Simulation summary

| Compound | Symmetry | System | Functional | Result |
|---|---|---|---|---|
| tetragonal rutile SnO2 | - | O vacancy next to an O vacancy | HSE06 | metastable transition level above valence band (+3/+2) 0.62 eV; metastable transition level below conduction band (+3/+2) 2.22 eV |
| CaMg2Bi2 (10-11) (P-3m1) with a SiO2 (101) (I-42d) overlayer | - | - | r2SCAN+rVV10 | shortest distance across 1.97 Å |
| CsCmTe2 | P63/mmc, No. 194 | - | r2SCAN+rVV10 | sizes of spin moments (with spin-orbit coupling, Cm) 6.69 μB |
| Ta2O5 | C2/m, No. 12 | - | r2SCAN | mean Bader charge (Ta) 2.98 e; mean Bader charge (O) -1.19 e |
| CsKTeF6 | P312, No. 149 | - | PBEsol+D3(BJ) | calculated band gap 4.2 eV |
| Ag2HgSiSe4 | I-42m, No. 121 | - | PBEsol | formation energy -0.2 eV per atom |
| MnRh2WO8 | Cmmm, No. 65 | (100)-plane biaxial strain: -2.4% | OFR2 | magnetic moment 0.3 μB per atom |
| Sr2CdBiSb | Cmc21, No. 36 | - | r2SCAN+rVV10 | energy above hull 0.0 meV/atom; cohesive energy 3.07 eV/atom; density 6.06 g/cm³; formation energy with spin-orbit coupling -0.948 eV/atom |